Computed values

Formula & Symmetry & Functional & Result \\
\hline
Na2ZnO2 & C2/c & r2SCAN+U & volume of the unit cell (20 atoms) 263.0 Å³ \\
NaBi3 & Pm-3m & r2SCAN+rVV10 & volume of the unit cell (Z = 1) 117.8 Å³ \\
NiZnS$_{4}$ & P2$_{1}$/c & PET-OMat-S (machine-learned potential) & volume of the unit cell 197.9 Å³; number of formula units Z 2 \\
PtGaSi & F$\bar{4}$3m & DFT-PBEsol & volume of the unit cell 198.8 Å³; number of atoms in the cell 12; volume per atom 16.56 Å³ \\
InAl3BAs5 & R3m & DFT-PBEsol & volume of the unit cell (hexagonal axes) 660.8 Å³; number of formula units Z 3 \\
Sc$_{2}$GaSb & Cmcm & r2SCAN+SOC & volume of the unit cell (Z = 4) 365.2 Å³ \\
L12 Pt$_{3}$In & - & PET-MAD-S 1.6 (machine-learned potential) & volume of the unit cell (4 atoms) 64.75 Å³ \\
Sn$_{3}$SeS$_{2}$ & Pnma & r2SCAN+rVV10 & volume of the unit cell 611.5 Å³; number of formula units Z 4 \\
Ti5Ta & P-62m & SevenNet-0 (machine-learned potential) & volume of the unit cell (Z = 1) 105.5 Å³ \\
BaSrHf2O6 & P42/mcm & r2SCAN+rVV10 & volume of the unit cell 281.0 Å³; number of atoms in the cell 20 \\
Mg$_{2}$CoNiAs$_{2}$ & Ibam & DFT-r2SCAN & volume of the unit cell (Z = 4) 370.1 Å³ \\
YScTl$_{2}$Te$_{4}$ & P2/m & DFT-r2SCAN & volume of the unit cell 267.8 Å³; number of formula units Z 1 \\
FrLuS$_{2}$ & P6$_{3}$/mmc & DFT-r2SCAN & volume of the unit cell (8 atoms) 228.6 Å³; volume per atom 28.58 Å³ \\
Li$_{2}$VOF$_{4}$ & Cc & r2SCAN+U & volume of the unit cell (Z = 4) 353.3 Å³ \\
CuTaVS$_{4}$ & Imma & DFT-r2SCAN & volume of the unit cell (Z = 4) 500.9 Å³ \\
LaLu$_{2}$Zn & P4mm & HSE03+SOC & volume of the unit cell 114.1 Å³; number of formula units Z 1 \\